DFT results

PbSnTe2 (No. 166) / HSE06 with spin–orbit coupling / undoped Seebeck coefficient (300 K) 10 μV/K / undoped Seebeck coefficient (600 K) 21 μV/K / undoped Seebeck coefficient (900 K) 31 μV/K